DFT results

HSE06 hybrid DFT run on C1 Mg1 N2(11-20) surface in R-3m, #166, terminated by C1 Mg1 N2 over C1 Mg1 N2, from the bulk band edges finished: CBM depth below vacuum = 1.0 eV